Simulation summary

We ran r²SCAN on ordered AgAlSe1.5S0.5 [C2] and found that its V_zz(S) is -5.27 ×10²¹ V/m², its η_Q(S) is 0.64, its S NQCC (absolute value) is 8.84 MHz and its highest S NQR frequency is 4.72 MHz.

We ran r2SCAN+rVV10 on Ba3SrAs3 (barium strontium arsenide) [P2_13] and found that its V_zz(Sr) is -2.19 ×10²¹ V/m², its η_Q(Sr) is 0.00, its Sr NQCC (absolute value) is 16.1 MHz, its highest Sr NQR frequency is 2.69 MHz, its V_zz(As) is 2.95 ×10²¹ V/m² and its η_Q(As) is 0.82.

We ran r2SCAN+rVV10 on K3TlCe2Se6 (potassium thallium cerium selenide) [C2/m] and found that its V_zz(Tl) is 4.67 ×10²¹ V/m² and its η_Q(Tl) is 0.27.

When NaTl4Br5 (sodium thallium bromide) [Immm] is calculated with r2SCAN+rVV10, the V_zz(Na) is 0.63 ×10²¹ V/m², the η_Q(Na) is 0.54, the Na NQCC (absolute value) is 1.58 MHz and the highest Na NQR frequency is 0.828 MHz.

When Cs2MgInSb2 (cesium magnesium indium antimonide) [Ibam] is calculated with r2SCAN+rVV10, the V_zz(Cs) is 0.55 ×10²¹ V/m², the η_Q(Cs) is 0.13, the Cs NQCC (absolute value) is 0.046 MHz, the highest Cs NQR frequency is 0.010 MHz, the V_zz(Mg) is -0.21 ×10²¹ V/m² and the η_Q(Mg) is 0.04.

We ran r²SCAN on rhombohedral Ni3C and found that its V_zz(Ni) is 4.05 ×10²¹ V/m², its η_Q(Ni) is 0.57, its Ni NQCC (absolute value) is 15.8 MHz, its highest Ni NQR frequency is 8.34 MHz, its V_zz(C) is 0.12 ×10²¹ V/m² and its η_Q(C) is 0.00.

We ran r2SCAN+rVV10 on NaAg2IrCl8 (sodium silver iridium chloride) [P2/m] and found that its V_zz(Na) is 0.52 ×10²¹ V/m², its η_Q(Na) is 0.01, its Na NQCC (absolute value) is 1.32 MHz, its highest Na NQR frequency is 0.660 MHz and its V_zz(Ag) is -5.19 ×10²¹ V/m².

When RbGdHgSe3 (rubidium gadolinium mercury selenide) [Cmcm] is calculated with r2SCAN+rVV10, the V_zz(Rb) is 1.20 ×10²¹ V/m², the Rb NQCC (absolute value) is 3.86 MHz, the highest Rb NQR frequency is 1.95 MHz and the V_zz(Gd) is 7.99 ×10²¹ V/m².

When Ni3Cr2Ti(PO4)6 [R3] is calculated with r2SCAN+U, the V_zz(Ti) is 0.84 ×10²¹ V/m², the η_Q(Ti) is 0.00, the Ti NQCC (absolute value) is 5.01 MHz and the highest Ti NQR frequency is 1.07 MHz.

We ran r²SCAN on Rh3Zn3Sb (rhodium zinc antimonide) [R-3m] and found that its V_zz(Sb) is 8.51 ×10²¹ V/m², its η_Q(Sb) is 0.00, its Sb NQCC (absolute value) is 112 MHz and its highest Sb NQR frequency is 33.5 MHz.

When La12Fe6Sn [Im-3] is calculated with r²SCAN, the V_zz(Sn) is 1.81 ×10²¹ V/m² and the η_Q(Sn) is 0.63.

When BiTiRuO6 (bismuth titanium ruthenium oxide) [P312] is calculated with r²SCAN, the V_zz(Bi) is -9.64 ×10²¹ V/m², the η_Q(Bi) is 0.03, the Bi NQCC (absolute value) is 98.4 MHz, the highest Bi NQR frequency is 16.4 MHz, the V_zz(Ti) is 1.00 ×10²¹ V/m² and the η_Q(Ti) is 0.03.

We ran r2SCAN+rVV10 on Ba3AgO (barium silver oxide) [C2/m] and found that its V_zz(Ag) is 9.77 ×10²¹ V/m², its η_Q(Ag) is 0.04, its V_zz(O) is 2.33 ×10²¹ V/m², its η_Q(O) is 0.19, its O NQCC (absolute value) is 1.44 MHz and its highest O NQR frequency is 0.429 MHz.

We ran r²SCAN on RhPtSn2 [Pmc21] and found that its V_zz(Rh) is -5.99 ×10²¹ V/m² and its η_Q(Rh) is 0.66.

We ran r²SCAN on the Zr-Mn-Pt compound ZrMnPt2 [I4/mmm] and found that its V_zz(Zr) is -1.34 ×10²¹ V/m², its η_Q(Zr) is 0.00, its Zr NQCC (absolute value) is 5.68 MHz, its highest Zr NQR frequency is 1.71 MHz, its V_zz(Mn) is -0.29 ×10²¹ V/m² and its η_Q(Mn) is 0.00.

We ran r²SCAN on K2TlGaO4 [I-4] and found that its V_zz(Tl) is 17.9 ×10²¹ V/m², its η_Q(Tl) is 0.00, its V_zz(Ga) is 4.76 ×10²¹ V/m², its η_Q(Ga) is 0.00, its Ga NQCC (absolute value) is 19.7 MHz and its highest Ga NQR frequency is 9.83 MHz.

We ran r2SCAN+U on Rb2AlPu3O12 (rubidium aluminum plutonium oxide) [C2/m] and found that its V_zz(Rb) is 0.51 ×10²¹ V/m², its η_Q(Rb) is 0.79, its Rb NQCC (absolute value) is 1.65 MHz, its highest Rb NQR frequency is 0.904 MHz, its V_zz(Al) is -1.34 ×10²¹ V/m² and its η_Q(Al) is 0.07.

When MgZnO2 [Pna21] is calculated with r²SCAN, the V_zz(Mg) is 0.40 ×10²¹ V/m², the η_Q(Mg) is 0.55, the Mg NQCC (absolute value) is 1.94 MHz, the highest Mg NQR frequency is 0.552 MHz, the V_zz(Zn) is 0.79 ×10²¹ V/m² and the η_Q(Zn) is 0.54.

We ran r²SCAN on NdAlGe2O7 [P2_1/c] and found that its V_zz(Al) is -1.63 ×10²¹ V/m², its η_Q(Al) is 0.54, its Al NQCC (absolute value) is 5.77 MHz and its highest Al NQR frequency is 1.65 MHz.

We ran r²SCAN on RbNaSnF6 [Pbcn] and found that its V_zz(Na) is 0.38 ×10²¹ V/m², its η_Q(Na) is 0.33, its Na NQCC (absolute value) is 0.967 MHz, its highest Na NQR frequency is 0.493 MHz, its V_zz(Sn) is 2.86 ×10²¹ V/m² and its η_Q(Sn) is 0.33.

We ran r2SCAN+rVV10 on C5H5N6NaO [P2_1/c] and found that its V_zz(Na) is 1.19 ×10²¹ V/m², its η_Q(Na) is 0.86, its Na NQCC (absolute value) is 2.98 MHz, its highest Na NQR frequency is 1.66 MHz, its V_zz(O) is -14.1 ×10²¹ V/m² and its η_Q(O) is 0.84.

When Y2Rh5B2Sb [P4/mbm] is calculated with r²SCAN, the V_zz(Y) is -5.94 ×10²¹ V/m², the η_Q(Y) is 0.58, the V_zz(B) is -0.49 ×10²¹ V/m², the η_Q(B) is 0.36, the B NQCC (absolute value) is 0.481 MHz and the highest B NQR frequency is 0.245 MHz.

When BiMnSe3 (bismuth manganese selenide) [P2_1/m] is calculated with r2SCAN+rVV10, the V_zz(Bi) is 5.04 ×10²¹ V/m², the η_Q(Bi) is 0.73, the Bi NQCC (absolute value) is 51.4 MHz, the highest Bi NQR frequency is 8.19 MHz, the V_zz(Mn) is 0.95 ×10²¹ V/m² and the η_Q(Mn) is 0.97.

When Sr3ZrTi2O9 (strontium zirconium titanium oxide) [C2/m] is calculated with r²SCAN, the V_zz(Zr) is 1.34 ×10²¹ V/m², the η_Q(Zr) is 0.20, the Zr NQCC (absolute value) is 5.68 MHz and the highest Zr NQR frequency is 1.69 MHz.

We ran r²SCAN on Sn6NbOF15 [Cc] and found that its V_zz(Nb) is -5.78 ×10²¹ V/m², its η_Q(Nb) is 0.18, its Nb NQCC (absolute value) is 44.7 MHz, its highest Nb NQR frequency is 7.43 MHz, its V_zz(O) is -2.77 ×10²¹ V/m² and its η_Q(O) is 0.84.

We ran r2SCAN+rVV10 on BiSb2Se4 [Cmcm] and found that its V_zz(Bi) is -47.6 ×10²¹ V/m², its η_Q(Bi) is 0.12, its Bi NQCC (absolute value) is 486 MHz, its highest Bi NQR frequency is 80.9 MHz, its V_zz(Sb) is 7.24 ×10²¹ V/m² and its η_Q(Sb) is 0.58.

When Sr6In2O (strontium indium oxide) [Fm-3m] is calculated with r²SCAN, the V_zz(Sr) is -0.14 ×10²¹ V/m², the η_Q(Sr) is 0.00, the Sr NQCC (absolute value) is 1.01 MHz, the highest Sr NQR frequency is 0.168 MHz, the V_zz(In) is 0.00 ×10²¹ V/m² and the V_zz(O) is 0.00 ×10²¹ V/m².

When CoTe2 (cobalt telluride) [P-3m1] is calculated with r2SCAN+rVV10, the V_zz(Co) is 1.66 ×10²¹ V/m², the η_Q(Co) is 0.00, the Co NQCC (absolute value) is 16.8 MHz, the highest Co NQR frequency is 3.60 MHz, the V_zz(Te) is 1.26 ×10²¹ V/m² and the η_Q(Te) is 0.00.

We ran r²SCAN on the Ca-Y-Cu-Ga compound CaYCu2Ga4 [Amm2] and found that its V_zz(Ca) is 1.03 ×10²¹ V/m², its η_Q(Ca) is 0.18, its Ca NQCC (absolute value) is 1.01 MHz, its highest Ca NQR frequency is 0.216 MHz, its V_zz(Y) is 3.26 ×10²¹ V/m² and its η_Q(Y) is 0.33.

We ran r2SCAN+rVV10 on C20H20Cl2CoN4O10 [P-1] and found that its V_zz(Co) is -12.3 ×10²¹ V/m², its η_Q(Co) is 0.19, its Co NQCC (absolute value) is 125 MHz, its highest Co NQR frequency is 26.7 MHz, its V_zz(Cl) is 1.38 ×10²¹ V/m² and its η_Q(Cl) is 0.15.

When C9H20Cl2O4Ti [P-1] is calculated with r2SCAN+rVV10, the V_zz(Ti) is -5.79 ×10²¹ V/m², the η_Q(Ti) is 0.47, the Ti NQCC (absolute value) is 34.6 MHz and the highest Ti NQR frequency is 7.25 MHz.

We ran r2SCAN+U on Sr3Fe3SbSi2O14 [P321] and found that its V_zz(Sb) is -3.00 ×10²¹ V/m², its η_Q(Sb) is 0.04, its Sb NQCC (absolute value) is 39.4 MHz, its highest Sb NQR frequency is 11.8 MHz, its V_zz(Si) is -2.74 ×10²¹ V/m² and its η_Q(Si) is 0.00.